Crystal	Symmetry	Case	Method	Remark	Formation energy [eV]
Ba3Sn5	Cmcm	neutral Sn vacancy, site 4c at 0 0.55 0.25, Sn-rich	r²SCAN	-	0.92
Cu9ZnGa2	P4/mmm	neutral Cu vacancy (site 1 of 4), 48-atom cell, from the pure elements	PET-OMAD-S (machine-learned potential)	-	0.93
Al3 Hf3 Pd1 Rh2	P31m	neutral Hf on the Al site, 27-atom supercell, elemental reference states	PET-OMat-S (machine-learned potential)	-	1.33
F3 N2 O1 Sr6	C2/m	neutral N self-interstitial, 36-atom supercell, elemental reference states	PBEsol	-	-2.57
ordered Si0.5Ge0.3125Sn0.1875	P1	neutral vacancy on the Ge sublattice (site 2 of 5), 32-atom supercell, elemental reference states	HSE06	doubtful: it includes the strain energy of another functional's geometry	3.18
Sb3 Zr5	P63/mcm	neutral Sb on the Zr site (8-fold site), supercell size: 48 atoms, chemical potential limit: Sb-rich	LDA	doubtful: it includes the strain energy of another functional's geometry	1.08
Cu7 Zn2	P-62m	neutral vacancy on the Cu sublattice (12-fold site), supercell size: 27 atoms, chemical potential limit: Zn-rich	SevenNet-l3i5 (machine-learned potential)	-	0.69
Cd1 Cu2 Ge1 S3 Se1	Cm	neutral vacancy on the S sublattice, 2a position, fractional coordinates 0.89, 0, 0.75, sulfur-rich environment	r²SCAN	-	2.06
Co4 Ni8 Y1	C2/m	neutral vacancy on the Ni sublattice (10-fold site), 26-atom supercell, elemental reference states	MACE-MPA-0 (machine-learned potential)	-	1.38
Y3InN	Cmcm	neutral N vacancy, N-rich	r²SCAN	-	4.14
Al2 Bi1 La1 O6	R3	neutral vacancy on the O sublattice (site 2 of 2), 40-atom supercell, elemental reference states	PBEsol	-	5.02
NaCaLuH6	P-6	neutral O interstitial, 54-atom cell, from the pure elements	PBEsol	-	-3.60
C1 N5 Ta5 V1	P3m1	neutral vacancy on the vanadium sublattice, 48-atom supercell, elemental reference states	PBEsol	-	4.06
perovskite scandium chromite	-	neutral vacancy on the Sc sublattice, 40-atom supercell, elemental reference states	r²SCAN	not the ground state; doubtful	9.32
F1 Lu1 O10 Rb2 Si4	P21/m	neutral vacancy on the Rb sublattice, Wyckoff 2e, x = 0.08, y = 0.25, z = 0.08, rubidium-rich growth conditions	r²SCAN	-	5.73
Pb5 Sn1 Te6	P2/m	neutral Te on the Pb site (site 2 of 3), 24-atom supercell, elemental reference states	PBEsol	-	1.70
Ag1 Au2 In1 Sb1	P3m1	neutral Ag on the Sb site, 30-atom supercell, elemental reference states	OFR2	doubtful: it includes the strain energy of another functional's geometry	0.31
Ga2 Sn1 Sr5	Fmmm	neutral vacancy on the Ga sublattice, 32-atom supercell, elemental reference states	HSE06	doubtful: it includes the strain energy of another functional's geometry	1.24
La1 S6 Y3	P21/m	neutral vacancy on the S sublattice, Wyckoff 2e, x = 0.8, y = 0.25, z = 0.25, sulfur-rich growth conditions	r²SCAN	-	3.27
NbMo2Pt4Al4	Cm	neutral Mo vacancy (next to 6 Al and 6 Pt), 33-atom cell, from the pure elements	r²SCAN	-	0.56
Mg1 Pt2 Sr1 Zn1	I-4m2	neutral Zn on the Pt site, 25-atom supercell, elemental reference states	SCAN+rVV10	doubtful: it includes the strain energy of another functional's geometry	1.49
In1 Pt1 Ti6	Pm-3	neutral interstitial O, 32-atom supercell, elemental reference states	SevenNet-l3i5 (machine-learned potential)	-	-3.93
Fe1 Nb6 Sn2	P31m	neutral vacancy on the Nb sublattice (13-fold site), 27-atom supercell, elemental reference states	PBEsol	-	2.01
Mo1 Rh9 Ti2	P4/mmm	neutral vacancy on the Rh sublattice (site 3 of 4), 48-atom supercell, elemental reference states	HSE06	doubtful: it includes the strain energy of another functional's geometry	3.38